r²SCAN run on AgTaTeO6 (space group P-31c), at 600 K finished: frequency below which heat is carried in 100 nm grains (50%) = 70 cm-1, frequency below which heat is carried in 100 nm grains (90%) = 273 cm-1
r²SCAN run on monoclinic K2BeO2 (space group P21/c), calculated at 300 K finished: frequency below which heat is carried in 100 nm grains (50%) = 53 cm-1, frequency below which heat is carried in 100 nm grains (90%) = 194 cm-1
r²SCAN run on arsenopyrite-type RuSbS, calculated at 300 K finished: frequency below which heat is carried in 100 nm grains (50%) = 94 cm-1, frequency below which heat is carried in 100 nm grains (90%) = 153 cm-1
r²SCAN+U run on orthorhombic MnVO4 (space group Imma), calculated at 600 K finished: frequency below which heat is carried in 100 nm grains (50%) = 127 cm-1, frequency below which heat is carried in 100 nm grains (90%) = 452 cm-1
r²SCAN+rVV10 run on tetragonal Ba2Zr6BCl17 (space group I4/m), calculated at 600 K finished: frequency below which heat is carried in 100 nm grains (50%) = 30 cm-1, frequency below which heat is carried in 100 nm grains (90%) = 211 cm-1
r²SCAN run on monoclinic CrP2O8 (space group C2/c), calculated at 300 K finished: frequency below which heat is carried in 100 nm grains (50%) = 106 cm-1, frequency below which heat is carried in 100 nm grains (90%) = 290 cm-1
r²SCAN run on hexagonal Ba3Co(CN)3 (space group P63/m), calculated at 300 K finished: frequency below which heat is carried in 100 nm grains (50%) = 49 cm-1
r²SCAN+U run on orthorhombic LuFeO3, calculated at 300 K finished: frequency below which heat is carried in 100 nm grains (50%) = 75 cm-1, frequency below which heat is carried in 100 nm grains (90%) = 307 cm-1